Calculated properties

Crystal; Symmetry; Functional; Result
Ca4Cu3Zn2As5; P63/mmc; r2SCAN; "mean Bader basin volume (Ca) 13.7 Å³; mean Bader basin volume (Cu) 17.1 Å³; mean Bader basin volume (Zn) 15.2 Å³; mean Bader basin volume (As) 29.2 Å³"
Sc3Pd2; P4/mbm; r2SCAN; "mean Bader basin volume (Sc) 13.5 Å³; mean Bader basin volume (Pd) 29.2 Å³"
Ca3YS4; Pmmm; r2SCAN; "mean Bader basin volume (Ca) 13.1 Å³; mean Bader basin volume (Y) 15.5 Å³; mean Bader basin volume (S) 31.0 Å³"
Cs3TiOF5; I4mm; r2SCAN; "mean Bader basin volume (Cs) 35.5 Å³; mean Bader basin volume (Ti) 6.8 Å³; mean Bader basin volume (O) 18.5 Å³; mean Bader basin volume (F) 16.2 Å³"
Ga2AsS4; P4/nnc; r2SCAN; "mean Bader basin volume (Ga) 11.9 Å³; mean Bader basin volume (As) 21.0 Å³; mean Bader basin volume (S) 27.5 Å³"
Mg2Ag5Al5; Pmmm; r2SCAN; "mean Bader basin volume (Mg) 7.7 Å³; mean Bader basin volume (Ag) 25.1 Å³; mean Bader basin volume (Al) 15.8 Å³"
ScTaC2; R-3m; r2SCAN; "mean Bader basin volume (Sc) 8.9 Å³; mean Bader basin volume (Ta) 10.8 Å³; mean Bader basin volume (C) 13.5 Å³"
ZrTi2AuO; P4/mmm; r2SCAN; "mean Bader basin volume (Zr) 13.9 Å³; mean Bader basin volume (Ti) 11.7 Å³; mean Bader basin volume (Au) 29.2 Å³; mean Bader basin volume (O) 9.9 Å³"
ScCu2Zn2; I4/mmm; r2SCAN; "mean Bader basin volume (Sc) 11.9 Å³; mean Bader basin volume (Cu) 17.4 Å³; mean Bader basin volume (Zn) 14.8 Å³"
La3CuAg2In3; P-62m; r2SCAN; "mean Bader basin volume (La) 24.2 Å³; mean Bader basin volume (Cu) 18.9 Å³; mean Bader basin volume (Ag) 27.0 Å³; mean Bader basin volume (In) 27.0 Å³"
Y6CuTe2; P-62m; r²SCAN+rVV10; "mean Bader basin volume (Y) 22.0 Å³; mean Bader basin volume (Cu) 30.9 Å³; mean Bader basin volume (Te) 39.3 Å³"
Hf4Fe4Si7; I4/mmm; r2SCAN; "mean Bader basin volume (Hf) 13.6 Å³; mean Bader basin volume (Fe) 11.7 Å³; mean Bader basin volume (Si) 15.4 Å³"
C8H11ClCoN3O5P; C2/m; r²SCAN+rVV10; "mean Bader basin volume (Co) 9.3 Å³; mean Bader basin volume (C) 10.8 Å³; mean Bader basin volume (P) 3.4 Å³; mean Bader basin volume (O) 18.2 Å³; mean Bader basin volume (N) 10.9 Å³; mean Bader basin volume (H) 4.2 Å³"
Tm2Pd2Pb; P4/mbm; r2SCAN; "mean Bader basin volume (Tm) 15.5 Å³; mean Bader basin volume (Pd) 23.4 Å³; mean Bader basin volume (Pb) 29.3 Å³"
TlSbH2F8; C2/m; r²SCAN+rVV10; "mean Bader basin volume (Tl) 30.6 Å³; mean Bader basin volume (Sb) 8.1 Å³; mean Bader basin volume (H) 1.1 Å³; mean Bader basin volume (F) 15.7 Å³"
Sc5TiAl4; P4/mmm; r2SCAN; "mean Bader basin volume (Sc) 13.0 Å³; mean Bader basin volume (Ti) 25.6 Å³; mean Bader basin volume (Al) 26.5 Å³"
Na6Po2O; P-3m1; r2SCAN; "mean Bader basin volume (Na) 10.8 Å³; mean Bader basin volume (Po) 66.0 Å³; mean Bader basin volume (O) 25.3 Å³"
PdSi64; R-3m; r2SCAN; "mean Bader basin volume (Pd) 18.7 Å³; mean Bader basin volume (Si) 20.1 Å³"
Rb3AcPu2Te6; C2/m; r²SCAN+rVV10; "mean Bader basin volume (Rb) 30.3 Å³; mean Bader basin volume (Ac) 27.5 Å³; mean Bader basin volume (Pu) 23.9 Å³; mean Bader basin volume (Te) 52.4 Å³"
CrMnFe; P3m1; r2SCAN; "mean Bader basin volume (Cr) 12.0 Å³; mean Bader basin volume (Mn) 12.3 Å³; mean Bader basin volume (Fe) 12.9 Å³"
Mg2Rh3Ga2; C2/m; r2SCAN; "mean Bader basin volume (Mg) 5.4 Å³; mean Bader basin volume (Rh) 22.6 Å³; mean Bader basin volume (Ga) 14.5 Å³"
Zr4InGeN2; P-6m2; r2SCAN; "mean Bader basin volume (Zr) 14.3 Å³; mean Bader basin volume (In) 27.5 Å³; mean Bader basin volume (Ge) 23.5 Å³; mean Bader basin volume (N) 12.6 Å³"
AlTaO4; I41/a; r2SCAN; "mean Bader basin volume (Al) 3.4 Å³; mean Bader basin volume (Ta) 8.6 Å³; mean Bader basin volume (O) 11.3 Å³"
Sr2BiOsO6; C2/m; r2SCAN; "mean Bader basin volume (Sr) 16.9 Å³; mean Bader basin volume (Bi) 16.8 Å³; mean Bader basin volume (Os) 10.8 Å³; mean Bader basin volume (O) 13.8 Å³"